First-principles data

According to r²SCAN, the (021) surface of Mn3B (Cmcm) (ending in Mn over MnB) has an E_vac − EF of 4.1 eV.